Computed values

formula; symmetry; functional; remark; net moment [μB/formula unit]
Mo₂V₂STe₇; P3m1; r²SCAN+D3(BJ); another spin order may be lower; 2.02
BaCd₂P₂; P3̄m1; r²SCAN+rVV10; -; 0.00
Sr₂ZrFeO₆; Fm3̄m; LAK; other calculations of this phase find no net moment; 2.0
Fe₃Cu; Cmmm; WC; -; 7.19
FeB2O4; C2; r²SCAN+U; -; 0.00
SrThF₆; Cmmm; DFT-r2SCAN; -; 0.00
Al₂CrSe₄; I4̄; DFT-r2SCAN; -; 4.00
Mn₂Ir₂O₇; Fd3̄m; DFT-r2SCAN; another spin order may be lower; 6.01
Cs₂CeI₄Cl₂; I4/mmm; r²SCAN+rVV10; -; 0.00
V₃Cr₃Mn₂; Pmmm; DFT-r2SCAN; -; 0.76
Mn₂C₆SbBr; P3m1; r²SCAN+rVV10; -; 0.03
MnPa₄O₁₀; I4/m; r²SCAN+U; the magnetic order is undecided; 3.0
LiMnTe₂; Fd3̄m; DFT-r2SCAN; -; 4.0
Cs₆W₂O₉; Fm3̄m; r²SCANh; -; 0.00
Co₃Pt₆Cu₂Ni; C2/m; HSE12; another spin order may be lower; 9.50
MnGa₂; C2/m; r²SCAN+rVV10; -; 0.00